Computed values

We ran r²SCAN+rVV10 on Ti₃TeS₈ (space group R3̄m) and found that its E_exf per unit area is 17.2 meV Å⁻², its energy of exfoliation is 62 meV/atom and its exfoliation energy from a more stable stacking is 19.4 meV Å⁻².
When GaRhS₃ (space group Pnma) is calculated with r2SCAN, the mean on-site interatomic force constant (IFC) for Ga is 187 N/m, the mean on-site interatomic force constant (IFC) for Rh is 284 N/m and the mean on-site interatomic force constant (IFC) for S is 171 N/m.
We ran r²SCAN+rVV10 with HSE06 band edges on S on Cl's site in HgCd3Cl8 (space group R-3m) (site 18h at 0.16 0.84 0.58) and found that its E(+/3+) - E_VBM is 0.66 eV, its E_CBM - E(+/3+) is 3.12 eV, its E(0/+) - E_VBM is 1.21 eV, its E_CBM - E(0/+) is 2.57 eV, its E(-/0) - E_VBM is 1.57 eV and its E_CBM - E(-/0) is 2.21 eV.
When Ac₃I₂O₁₀ (space group I4/mmm) is calculated with HSE06, the theoretical smallest valence-to-conduction band separation at the same k-point is 2.35 eV.